Simulation summary

## hexagonal delafossite CuYO2, point defect O(i)
r2SCAN with HSE06 band edges results
remark: further charges may be stable
number of unpaired electrons in the 0 charge state: 2
number of unpaired electrons in the -1 charge state: 1
number of unpaired electrons in the -2 charge state: 0.00

## K5AgO2S [P4/mmm], N on O's site
r2SCAN+rVV10 with HSE06 band edges results
number of unpaired electrons in the +1 charge state: 2
number of unpaired electrons in the 0 charge state: 1
number of unpaired electrons in the -1 charge state: 0.00

## BeSiAsP [Cc, monoclinic], point defect V(P)
r2SCAN with HSE06 band edges results
number of unpaired electrons in the +1 charge state: 0.00
number of unpaired electrons in the 0 charge state: 1
number of unpaired electrons in the -1 charge state: 0.00

## Sr3Al2P4 [C2/c], Al on P's site, site 8f at 0.12 0.32 0.02
r2SCAN with HSE06 band edges results
number of unpaired electrons in the +4 charge state: 0.00
number of unpaired electrons in the +2 charge state: 0.00
number of unpaired electrons in the +1 charge state: 1
number of unpaired electrons in the 0 charge state: 2
number of unpaired electrons in the -1 charge state: 1
number of unpaired electrons in the -2 charge state: 0.00

## GaYS3 [Ama2, orthorhombic], point defect Mg(Y)
r2SCAN+rVV10 with HSE06 band edges results
number of unpaired electrons in the +1 charge state: 0.00
number of unpaired electrons in the 0 charge state: 1
number of unpaired electrons in the -1 charge state: 0.00

## MoCu2Se4 [P-42m, tetragonal], point defect Nb(Mo)
r2SCAN+rVV10 with HSE06 band edges results
number of unpaired electrons in the 0 charge state: 1
number of unpaired electrons in the -1 charge state: 0.00

## CaZn(CO3)2 [R-3], Cl on O's site
r2SCAN with HSE06 band edges results
number of unpaired electrons in the +1 charge state: 0.00
number of unpaired electrons in the 0 charge state: 1
number of unpaired electrons in the -1 charge state: 0.00

## double perovskite barium magnesium tungstate, point defect N(O)
r2SCAN with HSE06 band edges results
number of unpaired electrons in the +3 charge state: 0.00
number of unpaired electrons in the +2 charge state: 1
number of unpaired electrons in the +1 charge state: 2
number of unpaired electrons in the 0 charge state: 1
number of unpaired electrons in the -1 charge state: 0.00

## GaPSeS3 [P1, triclinic], point defect S(Se)
r2SCAN with HSE06 band edges results
number of unpaired electrons in the +1 charge state: 1
number of unpaired electrons in the 0 charge state: 0.00

## wurtzite MgSe [P63mc], interstitial Se
r2SCAN+rVV10 with HSE06 band edges results
number of unpaired electrons in the +2 charge state: 0.00
number of unpaired electrons in the +1 charge state: 1
number of unpaired electrons in the 0 charge state: 0.00
number of unpaired electrons in the -2 charge state: 0.00

## CdGeN2 [I-42d], N on Cd's site
r2SCAN with HSE06 band edges results
number of unpaired electrons in the +3 charge state: 0.00
number of unpaired electrons in the +2 charge state: 1
number of unpaired electrons in the +1 charge state: 0.00
number of unpaired electrons in the 0 charge state: 1

## ScPSe3S [P-1, triclinic], point defect F(S)
r2SCAN+rVV10 with HSE06 band edges results
number of unpaired electrons in the +1 charge state: 0.00
number of unpaired electrons in the 0 charge state: 1
number of unpaired electrons in the -1 charge state: 0.00

## NbO5As [P4/n, tetragonal], point defect Ni(Nb)
r2SCAN with HSE06 band edges results
remark: further charges may be stable
number of unpaired electrons in the +2 charge state: 1
number of unpaired electrons in the +1 charge state: 2
number of unpaired electrons in the 0 charge state: 1
number of unpaired electrons in the -1 charge state: 4
number of unpaired electrons in the -3 charge state: 2

## Sr6YAl(BO3)6 [R-3], Li on Sr's site
r2SCAN with HSE06 band edges results
remark: further charges may be stable
number of unpaired electrons in the 0 charge state: 1
number of unpaired electrons in the -1 charge state: 0.00

## Ga4HgP4Se [R3m, rhombohedral], point defect V(Ga), site 3a at 0 0 0.59
r2SCAN with HSE06 band edges results
number of unpaired electrons in the +2 charge state: 1
number of unpaired electrons in the 0 charge state: 1
number of unpaired electrons in the -1 charge state: 0.00
number of unpaired electrons in the -2 charge state: 1
number of unpaired electrons in the -3 charge state: 0.00

## ZrHf3S8 [R-3m, rhombohedral], point defect Nb(Zr)
r2SCAN+rVV10 with HSE06 band edges results
remark: further charges may be stable
number of unpaired electrons in the +1 charge state: 0.00
number of unpaired electrons in the 0 charge state: 1
number of unpaired electrons in the -1 charge state: 2

## calcium ferrite-type MgAl2O4 [Pnma], Si on Al's site, site 4c at 0.09 0.25 0.9
r2SCAN with HSE06 band edges results
number of unpaired electrons in the +1 charge state: 0.00
number of unpaired electrons in the 0 charge state: 1
number of unpaired electrons in the -1 charge state: 0.00

## benitoite-type MgKP3O9, point defect Mg(K)
r2SCAN with HSE06 band edges results
number of unpaired electrons in the +1 charge state: 0.00
number of unpaired electrons in the 0 charge state: 1
number of unpaired electrons in the -1 charge state: 0.00

## chalcopyrite AgGaS2 [I-42d], Ag on Ga's site
r2SCAN with HSE06 band edges results
number of unpaired electrons in the 0 charge state: 2
number of unpaired electrons in the -1 charge state: 1
number of unpaired electrons in the -2 charge state: 0.00

## kesterite ZnAg2SiSe4, point defect Al(Si)
r2SCAN with HSE06 band edges results
number of unpaired electrons in the 0 charge state: 1
number of unpaired electrons in the -1 charge state: 0.00

## LaV3O9 [P21/m], F on O's site, site 4f at 0.28 0.11 0.78
r2SCAN with HSE06 band edges results
number of unpaired electrons in the +1 charge state: 0.00
number of unpaired electrons in the 0 charge state: 1
number of unpaired electrons in the -1 charge state: 0.00

## low-barium disilicate, point defect O(i)
r2SCAN with HSE06 band edges results
number of unpaired electrons in the +2 charge state: 0.00
number of unpaired electrons in the +1 charge state: 1
number of unpaired electrons in the 0 charge state: 0.00
number of unpaired electrons in the -1 charge state: 1
number of unpaired electrons in the -2 charge state: 0.00

## β-lithium phosphate [Pmn21, orthorhombic], point defect C(O), site 4b at 0.21 0.69 0.4
r2SCAN with HSE06 band edges results
number of unpaired electrons in the -2 charge state: 0.00

## BeZn4S5 [I-4m2, tetragonal], point defect Mn(Zn), site 4e at 0 0 0.2
r2SCAN with HSE06 band edges results
remark: further charges may be stable
number of unpaired electrons in the 0 charge state: 5